Computed values

La3Y2LuO9 (space group P3m1), (10-10) in-plane biaxial strain of -2.25% / r²SCAN (remark: doubtful: the result may have an error that comes from the set-up or the analysis) / d_max from Y to its first coordination shell 2.696 Å
YAgSe2 (space group C2/m), (010) in-plane biaxial strain of +0.5% / r²SCAN / d_max from Y to its first coordination shell 2.897 Å / ε_zz (z normal to the (010) plane) -0.313 %